## Be3B2O3N2 (space group Pmn21, No. 31)
PBE results
shear modulus: 217 GPa
Young's modulus: 510 GPa

## KCu2TaSe4 (space group Ama2)
r2SCAN+rVV10 results
shear modulus: 12 GPa
Young's modulus: 32 GPa

## TiMoCrB6 (space group R3m, No. 160), NM calculation
r2SCAN results
shear modulus: 252 GPa
Young's modulus: 584 GPa

## W2FeNiB2 (space group Pmn21, No. 31)
r2SCAN results
shear modulus: 183 GPa
Young's modulus: 459 GPa

## half-Heusler LiMgBi (space group F-43m)
r2SCAN results
shear modulus: 25.9 GPa
Young's modulus: 61.9 GPa

## Cr2SiB2 (space group Pmmn, No. 59), NM calculation
r2SCAN results
shear modulus: 195 GPa
Young's modulus: 474 GPa

## Gd2RuGe2 (space group C2/m, No. 12)
r2SCAN results
shear modulus: 55.9 GPa
Young's modulus: 140 GPa

## cubic strontium manganite
r2SCAN results
shear modulus: 127 GPa
Young's modulus: 313 GPa

## Tl3SbS3 (space group R3m, No. 160)
r2SCAN results
shear modulus: 8 GPa
Young's modulus: 21 GPa

## sphene (calcium titanium silicate) (space group C2/c, No. 15)
r2SCAN results
shear modulus: 76 GPa
Young's modulus: 191 GPa

## Pd3Ga (space group Pm-3m, No. 221)
PBE results
shear modulus: 41 GPa
Young's modulus: 113 GPa

## MnRhIr2Si2 (space group Pmn21, No. 31)
r2SCAN results
shear modulus: 70 GPa
Young's modulus: 188 GPa

## Ni3Cd2In (space group P6/mmm, No. 191)
r2SCAN results
shear modulus: 44 GPa
Young's modulus: 117 GPa

## NaLiB2O4 (space group P21/c, No. 14)
r2SCAN+rVV10 results
shear modulus: 34 GPa
Young's modulus: 87 GPa

## LaIrAl4Si2 (space group P4/mmm, No. 123)
r2SCAN results
shear modulus: 61 GPa
Young's modulus: 154 GPa

## HoCo2B2 (space group I4/mmm, No. 139)
PBE results
shear modulus: 110.8 GPa
Young's modulus: 265 GPa

## Rh2CuZn4Sn (space group R3m, No. 160)
r2SCAN results
shear modulus: 40 GPa
Young's modulus: 111 GPa

## Gd6Tl2BN (space group Fm-3m, No. 225)
r2SCAN results
shear modulus: 53.9 GPa
Young's modulus: 129 GPa

## AcPdBi (space group F-43m, No. 216)
r2SCAN+rVV10 results
shear modulus: 29 GPa
Young's modulus: 76 GPa

## LuRu2Si2 (space group I4/mmm, No. 139)
r2SCAN results
shear modulus: 84 GPa
Young's modulus: 217 GPa

## A15 V3Sn, NM calculation
r2SCAN results
shear modulus: 26 GPa
Young's modulus: 75 GPa

## PbZr(AsO4)2 (space group I-4, No. 82)
r2SCAN results
shear modulus: 40 GPa
Young's modulus: 111 GPa

## SmRuSi (space group P4/nmm, No. 129)
PBE results
shear modulus: 51 GPa
Young's modulus: 128 GPa

## Mg3ZrN3F (space group Pm-3m, No. 221)
r2SCAN results
shear modulus: 135 GPa
Young's modulus: 323 GPa